Simulation summary

Compound & Symmetry & Case & Functional & Remark & Result \\
\hline
B4 zinc(II) oxide & - & indium–chlorine complex (InZn–ClO) & PBE0 & - & pairing energy for Cl_O^{+} + In_Zn^{+} ⇌ (Cl_O-In_Zn)^{2+} (positive means attraction) -0.76 eV \\
Li2TlCrF6 & #15 & - & HSE06 & - & largest absolute integrated magnetization in any Cr atomic sphere 2.42 μB \\
Sr2ScPd4Sb3 & #115 & - & r2SCAN & - & bare intraband plasma frequency ħω_p 3.15 eV; unscreened plasma energy (minimum over polarisation directions) 2.60 eV; energy of the lowest plasmon mode 13.00 eV; solar absorptance αs (opaque) 51 %; visible transmittance T_vis at a film thickness of 10 nm 42 %; width of the energy range where the principal components of Re ε differ in sign 0.00 eV \\
CsLiI2 & P4/nmm & +1.5% uniaxial strain along [001] & PBEsol & - & lowest zone-center optical phonon frequency (negative if imaginary) 20.67 cm^-1; mean high-frequency relative permittivity 3.346; polarization-averaged long-wavelength refractive index 1.829; birefringence Δn (ne − no) -0.049 \\
BaAg2SiS4 & #23 & - & r2SCAN & - & largest electro-optic tensor element rij 3.33 pm/V; maximum electro-optic figure of merit n³r 43.7 pm/V; maximum electro-optic figure of merit n³r/ε (ε along the field) 3.86 pm/V \\
thorium ditelluride & #62 & - & r²SCAN+rVV10 & - & V/N 31.6 Å3/atom \\
C5H16CrN2O4 & P-1 & - & r²SCAN+rVV10 & - & average partial charge on nitrogen by Bader partitioning -1.18 e; average partial charge on hydrogen by Bader partitioning 0.22 e; average partial charge on chromium by Bader partitioning 2.17 e; average partial charge on carbon by Bader partitioning 0.11 e; average partial charge on oxygen by Bader partitioning -0.95 e \\
RbCrP2Se2S5 & #5 & - & r²SCAN+rVV10 & - & electron effective mass mn* (density of states) 6.2 mₑ; effective density of states for electrons at T = 300 K 3.9e+20 cm⁻³; gap to the next-higher conduction band in the same spin channel 0.04 eV; valence-band hole effective mass 4.2 mₑ; valence-band density-of-states effective mass 4.4 mₑ; effective valence band density of states (300 K) 2.3e+20 cm⁻³ \\
RaCaScNbO6 & F-43m & - & MVS & doubtful & hole conductivity effective mass (directional harmonic mean) 1.444 mₑ \\
C8H8CuN6O4 & P21/c & - & r²SCAN+rVV10 shifted to the HSE06 gap & - & theoretical offset of the absorption onset above the band gap 0.30 eV; E_onset (direct absorption, α = 10/μm) 3.38 eV; α_dir(589 nm) 0.00 per μm; ideal PCE at 0.5 μm absorber thickness (direct transitions only) 6.8 % \\
Sr24ZnIr7O48 & #2 & - & r2SCAN & - & density ρ 6.30 g/cm3; ΔE vs. competing phases 33 meV per atom; atomization energy per atom 5.14 eV atom⁻¹ \\
InAlSe2 & #140 & tellurium on the selenium site (TeSe), sublattice concentration 1/16 & HSE06 & - & average DOS within approximately ±0.4 eV of the Fermi level 0.096 states/eV per atom \\
NaC6 & #191 & - & r2SCAN & - & density ρ 2.17 g/cm3; ΔE vs. competing phases 15 meV per atom; atomization energy per atom 6.67 eV atom⁻¹; DOS at the Fermi level 0.23 per eV per atom \\
Zn2(TeO3)Cl2 & #56 & - & r²SCAN+rVV10 & - & mh* along c 1.2 mₑ; effective mass of holes in the b direction 5.3 mₑ; hole effective mass along [100] 7.0 mₑ \\
Y4HfN5 & #87 & - & AM05 & - & average DOS within approximately ±0.4 eV of the Fermi level 0.141 states/eV per atom \\
MgHg2CdTe4 & #121 & lithium on the magnesium site (LiMg), in the growth environment that most promotes this defect & r²SCAN+rVV10 with HSE06 band edges & - & E_form (EF at midgap) 0.29 eV \\
Ag2Au3In2 & #12 & - & r2SCAN & - & ρ × λ (worst axis) 14.3 ×10⁻¹⁶ Ω m² \\
MgMoPd6 & P4/mmm & - & r2SCAN & - & 11 component of the elastic stiffness tensor in Voigt notation 261 GPa; 12 component of the elastic stiffness tensor in Voigt notation 140 GPa; 13 component of the elastic stiffness tensor in Voigt notation 135 GPa; 33 component of the elastic stiffness tensor in Voigt notation 246 GPa; 44 component of the elastic stiffness tensor in Voigt notation 102 GPa; 66 component of the elastic stiffness tensor in Voigt notation 110 GPa \\
LuAg6O8Cl & Fm-3m & - & r2SCAN & - & reflectivity at 450 nm 28 %; reflectivity at 550 nm 30 %; reflectivity at 633 nm 29 %; reflectivity at 650 nm 29 % \\
K2Li2NpO4 & C2/m & - & r2SCAN & - & magnitude of the Np spin magnetic moment with spin-orbit coupling 2.42 μB \\
CsW3Br3Cl4 & P-31c & - & r²SCAN+U+rVV10 & - & lattice vibrational free energy at 50 K 28 meV per atom; lattice vibrational free energy at 100 K 22 meV per atom; lattice vibrational free energy at 200 K -2 meV per atom; lattice vibrational free energy at 298 K -36 meV per atom; lattice vibrational free energy at 600 K -185 meV per atom; lattice vibrational free energy at 1000 K -442 meV per atom \\
amorphous Ta2O5-Bi2O3 (molar ratio 74:26) & - & - & r²SCAN+rVV10 & a learned potential made the glass & density ρ 8.017 g/cm3; Young's modulus E 84.6 GPa; average number of nearest neighbors per cation 5.72; mean bond distance 2.059 Å; formation energy E_f -2.71 eV atom⁻¹ \\
KAg2VO4 & #121 & neutral vanadium-on-silver antisite, 32-atom simulation cell, with respect to the elemental phases & AM05 & doubtful: it includes the strain energy of another functional's geometry & defect formation energy -1.10 eV \\
Rh6Ga2B & #225 & - & r2SCAN & - & average atomic basin volume of rhodium from Bader analysis 15.2 Å3; average atomic basin volume of gallium from Bader analysis 11.7 Å3; average atomic basin volume of boron from Bader analysis 5.1 Å3 \\